r²SCAN predicts that orthorhombic Sc4Ga3Al in Pmm2, orthorhombic has a volume per atom of 20.2 Å³ per atom.
r²SCAN gives orthorhombic ScPd5 in Cmmm, orthorhombic a volume per atom of 15.4 Å³ per atom.
PET-OMAD-S (machine-learned potential) predicts that LaScIn in P4/nmm has a volume per atom of 28.7 Å³ per atom.
r²SCAN predicts that orthorhombic LaY2Ge4 in Immm, orthorhombic has a volume per atom of 23.2 Å³ per atom.
rVV10 gives monoclinic TaSnS2Se2 in C2/m, monoclinic a volume per atom of 23.1 Å³ per atom.
TM gives cubic ZrPd2In in Fm-3m, cubic a volume per atom of 17.6 Å³ per atom.
r²SCAN predicts that tetragonal Sc5Mg4Al in P4/mmm, tetragonal has a volume per atom of 22.4 Å³ per atom.
GGA-PBEsol gives hexagonal PuGa2 in P6/mmm, hexagonal a volume per atom of 19.4 Å³ per atom.